At the DFT (r2SCAN) level, DyCu2Al3 (P6/mmm) shows a 300 K resistivity of 8-nm-wide square nanowires calculated with the r²SCAN functional of 32.4 uOhm cm.

According to DFT (r2SCAN), ScMgZn2 (Fm-3m) has a 300 K resistivity of 8-nm-wide square nanowires calculated with the r²SCAN functional of 18.8 uOhm cm.

According to DFT (r2SCAN), ScIn2S4 (Imma) has a 300 K resistivity of 8-nm-wide square nanowires calculated with the r²SCAN functional of 180.0 uOhm cm.